Simulation summary

ordered Sr0.5Ca0.5MgF4 in #82 by HSE06 => theoretical direct gap Eg^dir 9.17 eV, theoretical energy gap including spin-orbit interaction 9.15 eV
Na3CoF7 in #8 by HSE06 => theoretical direct gap Eg^dir 2.08 eV
Sr2UPuN4 in #10 by HSE06 => theoretical direct gap Eg^dir 0.33 eV
C13H8Br2ClNO in #2 by HSE06 => theoretical direct gap Eg^dir 2.97 eV, theoretical energy gap including spin-orbit interaction 2.91 eV
Ag5Cu3HP4O16 in #15 by HSE06 => theoretical direct gap Eg^dir 3.04 eV
Li2USnSe4 in #10 by HSE06 => theoretical direct gap Eg^dir 1.20 eV
CsK2CrF6 in #14 by r2SCAN+U => theoretical direct gap Eg^dir 4.25 eV
C16H28CuN4O14 in #2 by HSE06 => theoretical direct gap Eg^dir 4.50 eV
YFeCrO5 in #14 by HSE06 => theoretical direct gap Eg^dir 2.33 eV
bixbyite-type Pr2O3 by HSE06 (remark: 4f levels left out) => theoretical direct gap Eg^dir 5.08 eV
Mg3(BO3)2 in Pnnm by HSE06 => theoretical direct gap Eg^dir 7.61 eV
LaAu3F12 in #167 by HSE06 => theoretical direct gap Eg^dir 4.52 eV, theoretical energy gap including spin-orbit interaction 4.40 eV, theoretical lowest direct energy gap with spin–orbit effects 4.40 eV